With DFT-r2SCAN, we obtain for Pd4Ti3Si4 (Immm) an electric field gradient V_zz at Pd of -2.41 ×10²¹ V/m², an EFG asymmetry (Pd) of 0.36, a magnitude of e²qQ/h at the Pd site of 38.4 MHz and a Pd NQR frequency ν_NQR (highest line) of 11.3 MHz. With SevenNet-l3i5 (machine-learned potential), we obtain for CuDyOSe (P4/nmm) a cell volume per atom of 17 Å³/atom. With r2SCAN+rVV10, we obtain for SbS (P-3m1) a Sb 5s electron count per atom (filled states) of 1.9, a DOS-weighted average of E − E_F over occupied Sb 5s states of -8.85 eV, a Sb 5p electron count per atom (filled states) of 2.6, a S 3p electron count per atom (filled states) of 4.6 and a DOS-weighted average of E − E_F over occupied S 3p states of -3.79 eV. Calculations on In7Au3 (Im-3m) with DFT-r2SCAN yield an E_f of -0.2 eV atom⁻¹. Calculations on HgLuFrS3 (Cmcm) with r2SCAN+rVV10 yield a ΔE(VB1–VB2) of 0.04 eV. With r2SCAN+rVV10, we obtain for BiIrSr2N (P4/mmm) an ε′(633 nm) of -1.6 and an imaginary dielectric function ε_2(633 nm) of 6.1. With r2SCAN+rVV10, we obtain for Tl2BaTe2 (R-3m) a calculated electronic band gap of 1.6 eV. Calculations on In3Y7O2 (Cmmm) with DFT-r2SCAN yield a modulus of rigidity of 47 GPa and an E-modulus of 116 GPa.